Calculated properties

Within r²SCAN, the (102) surface of MnCuAl2 (P4/mmm) is found to have a r2SCAN-calculated energy of nondissociative adsorption of NH₃ of -0.64 eV.